DFT results

Compound, Method, Remark, Result
Co (0001)/LaAlO3 (10−10) (rhombohedral perovskite structure), r2SCAN+rVV10, this method failed a lab check: a work of adhesion's change between two substrates, W_sep 1.21 J m⁻²; work of adhesion (capped at twice the metal surface energy) 1.21 J m⁻²; Young–Dupré contact angle 122 °
Pm-3m PrHg(110) on Fd-3m MgCu2(110), r2SCAN+rVV10, -, W_sep 2.25 J m⁻²; shortest interatomic distance across the interface 2.52 Å; Φ(PrHg) − Φ(MgCu2) -0.834 eV